ZnPtZr (P-62m)
functional: PBEsol
cell volume: 153.1 Å³
number of atoms in the cell: 9

Rh2NbTi5 (P-4m2)
functional: r2SCAN-L
cell volume V: 127.9 Å³
number of formula units Z: 1

Cs2SbH (Cmcm)
functional: r2SCAN+rVV10
unit cell volume: 608.2 Å³
number of atoms in the cell: 16

Cs3In2Bi3 (Cmcm)
functional: r2SCAN+rVV10
unit cell volume (Z = 4): 1317 Å³

ZnPd2Y (P63/mmc)
functional: PET-OMAD-S (machine-learned potential)
conventional cell volume (Z = 2): 144.5 Å³

SnRbCsBr2Cl4 (I-4m2)
functional: SevenNet-0 (machine-learned potential)
unit cell volume: 630.3 Å³
number of atoms in the cell: 18

ZnCaOS (P63mc)
functional: TM
unit cell volume (8 atoms): 137.5 Å³
volume per atom: 17.18 Å³

TaSe2 (C2/m)
functional: r2SCAN+D3(BJ)
cell volume V: 395.1 Å³
number of atoms in the cell: 18

B2 AlIr
functional: MS2
volume of the conventional unit cell: 26.62 Å³
number of atoms in the cell: 2

ZnMgO2 (Pmc21)
functional: PBE
volume of the conventional unit cell (8 atoms): 98.19 Å³
volume per atom: 12.27 Å³

LuScSi2 (Amm2)
functional: r2SCAN
unit cell volume: 151.8 Å³
number of formula units Z: 2

Mg2Ga2S5 (P-3m1)
functional: r2SCAN+rVV10
conventional cell volume (Z = 1): 179.5 Å³

Na2TlNbO4 (I-42m)
functional: MACE-MPA-0+D3(BJ) (machine-learned potential)
unit cell volume: 268.9 Å³
number of atoms in the cell: 16

RhFe3 (Fm-3m)
functional: r2SCAN
volume of the unit cell (16 atoms): 203.4 Å³
volume per atom: 12.71 Å³

RuMo2Ti2 (I4/mmm)
functional: PBEsol
cell volume V: 148.3 Å³
number of formula units Z: 2

MgLi2Br4 (Cmmm)
functional: r2SCAN+rVV10
conventional cell volume: 322.3 Å³
number of atoms in the cell: 14

B5NAs2Sb2 (R3m)
functional: PBEsol
unit cell volume (hexagonal axes, Z = 3): 416.8 Å³

AgMgCsSe2 (Cmme)
functional: LDA
cell volume: 561.0 Å³
number of atoms in the cell: 20

Mn2LaSrO6 (Fm-3m)
functional: r2SCAN
cell volume V: 455.6 Å³
number of atoms in the cell: 40

In2Al2PBi3 (P3m1)
functional: PBEsol
volume of the conventional unit cell: 252.7 Å³
number of formula units Z: 1

Ga3Cu2Mn7 (Immm)
functional: r2SCAN
cell volume V (24 atoms): 340.8 Å³

PbSb2O6 (P-31m)
functional: SevenNet-l3i5 (machine-learned potential)
unit cell volume (9 atoms): 137.6 Å³

AlBa2S3Cl (P21/m)
functional: PBE
volume of the unit cell (Z = 2): 433.0 Å³

ZnTe (F-43m)
functional: PET-OMat-S (machine-learned potential)
cell volume V (Z = 4): 236.3 Å³